Simulation summary

ordered Sn0.25Ge0.5Si0.25 [#122] was studied in r²SCAN, where its bulk modulus B0 equals 68 GPa.

Within r²SCAN, CuZnSnO4 (copper zinc tin oxide) [#74] (at 300 K) is found to have a lattice thermal conductivity of 19 W/(m K), a lattice thermal conductivity κ_pure of isotopically pure material of 19 W/(m K), a lattice thermal conductivity of a polycrystal with 100 nm grains of 8.8 W/(m K), a lattice thermal diffusivity αL of 6.7 mm²/s, a constant-volume volumetric heat capacity ρc_v of 2.80 MJ/(m³ K) and a heat-capacity-weighted anharmonic phonon linewidth as a percentage of frequency of 1.3.